At the DFT-r2SCAN level, LiLaTh₂N₄ (space group Cmcm) shows an electron occupation of the 5d subshell per lanthanum atom of 1.5, a La 5d-band center vs. VBM (occupied states) of -1.98 eV, an electron occupation of the 4f subshell per lanthanum atom of 0.2, a La 4f-band center vs. VBM (occupied states) of -1.46 eV, an electron occupation of the 6d subshell per thorium atom of 1.8 and a Th 6d-band center vs. VBM (occupied states) of -2.35 eV. According to r²SCAN+U, Fe₂Pt₂O₇ (space group P1̄) has a shear modulus of elasticity of 82 GPa and a Young's modulus E of 219 GPa. According to DFT-HSE06, BiInCl₆ (space group C2) has a calculated bandgap of 4.58 eV. At the DFT-HSE06 level, YScCTe (space group P6₃mc) shows an enthalpy of formation of -1.04 eV per atom. According to DFT-r2SCAN, Li₂AgAl₂ (space group R3̄m) has an electric field gradient (EFG) V_zz at aluminum nuclei of 0.79 ×10²¹ V/m², an Al quadrupolar asymmetry parameter η_Q of 0.00, an Al NQCC (absolute value) of 2.80 MHz and a highest-frequency Al NQR line of 0.840 MHz. According to r²SCAN with HSE06 band edges, crystalline AlW on amorphous ZrO2 with 7 O/nm² between them (remark: a learned potential made the glass; doubtful) has a Schottky barrier to the valence band of 3.882 eV. According to r²SCAN+SOC, AgCrTiS₄ (space group Cm) has a magnetocrystalline anisotropy constant of 0.026 MJ/m³ and a magnetocrystalline energy of 0.021 meV per magnetic atom. According to DFT-r2SCAN, Sc2RuGaC (space group P4/mmm) has a bulk elastic modulus of 140 GPa. At the r²SCAN+U level, Rb₂KCrOF₅ (space group Fmm2) shows a hole eff. mass (b direction) of 8.0 m_0, an a-axis hole mass m_h,a of 13 m_0 and a m_h* (∥ c) of 44 m_0. At the DD-RSH-CAM with spin-orbit coupling level, Ba₅(BO₃)₃Cl (space group C222₁) shows a calculated minimum direct energy gap less the fundamental gap with the dielectric-dependent range-separated hybrid DD-RSH-CAM of 0.11 eV. According to r²SCAN, by a search for non-collinear orders, MnTiN₂ (space group P3m1) has a total magnetic moment allowing for noncollinear order of 0.00 μB per formula unit. At the MACE-MPA-0 (machine-learned potential) level, Hf₂GaN (space group R3m) (remark: without LO-TO splitting) shows a highest Γ-point phonon frequency of 345 1/cm. According to DFT-r2SCAN, LiAg₄H₅ (space group I4/m) has a calculated bandgap of 0.00 eV. According to r²SCAN+SOC, TiZrSnC (space group P6̄m2) has a V/N of 16.5 A^3/atom. According to r²SCAN+rVV10, CaSb₄Te₇ (space group P3̄m1) has a m_h (∥ ab) of 0.17 m_0 and a m_h* (∥ c) of 0.57 m_0. According to DFT-r2SCAN, CuZn₃Al₁₂ (space group P4/mmm) has a ρλ figure of merit along the worst transport axis of 6.95 ×10⁻¹⁶ Ω m². According to DFT-r2SCAN, a configurationally random alloy of Zr₂Si₀.₂₅Ni₀.₇₅ (space group I4/mcm) has an enthalpy of formation of -0.40 eV per atom. At the DFT-r2SCAN level, CuMnFeTe₄ (space group P4₁22) shows a bulk elastic modulus of 56 GPa. According to DFT-r2SCAN, wurtzite LaN (space group P63mc) has a m_e* in the ab plane of 0.46 m_0 and a m_e* along c of 0.43 m_0. At the Boltzmann equation in r²SCAN level, lithium niobite (space group P6₃/mmc) shows a relative coherence contribution to the lattice thermal conductivity at room temperature (BTE, r2SCAN) of 1.00 %, a max-to-min anisotropy ratio of the phonon thermal conductivity at room temperature from r²SCAN BTE calculations of 5.21, a smallest principal value of the lattice thermal conductivity tensor at room temperature from the Boltzmann transport equation with r²SCAN of 5.34 W/mK, a mean ratio of phonon line width to phonon frequency at room temperature (DFT-BTE, r2SCAN) of 1.50 % and a r2SCAN direction-averaged lattice thermal conductivity κ_L at room temperature of 20.33 W/mK. At the DFT-PBEsol level, CaAuAgGe2 (space group F222) shows a V/N of 19.9 A^3/atom. According to r²SCAN+rVV10, Rb₂TeSe₄ (space group C2/m) (300 K) has a cubic anharmonic force as a percentage of the harmonic force at classical thermal displacements of 24, a Γ_4ph as a percentage of Γ_total for heat-carrying phonons of 11 and a percentage of lattice thermal conductivity from wave-like tunnelling of 12. According to r²SCAN+U, Ti2(SO4)3 (space group P-1) has an energy above the ground-state hull of 9 meV/atom and a ρ_calc of 2.74 g/cm^3. Measurements on Ti2(SO4)3 (R-3) find a density of 2.8 g/cm³. According to DFT-HSE06, RbAuPo (space group Pmma) has a calculated direct gap E_g^dir of 1.39 eV and a calculated band gap with SOC of 0.93 eV.